Simulation summary

formula	system	method	calculated bandgap of the photodiode absorber [eV]
tetragonal lanthanum fluoroselenide	wavelength: 193, thickness: 2000, diameter: 50, bias: 3, gap: HSE06, bands: semilocal	HSE06, with r²SCAN's spin-orbit correction	1.85